Simulation summary

r2SCAN+rVV10 shifted to the HSE06 gap predicts that CsHgAl2I8 (space group P-3) has a refractive index at long wavelengths of 2.26, an electronic permittivity of 5.10, a refractive index at 589 nm of 2.40, a birefringence at long wavelengths of 0.325, a birefringence at 589 nm of 0.148 and an onset of direct absorption at 1 per μm of 0.81 eV. r2SCAN predicts that Ba2Pt3AgSn4 (space group P-4m2) has a volume of 25 Å³ per atom.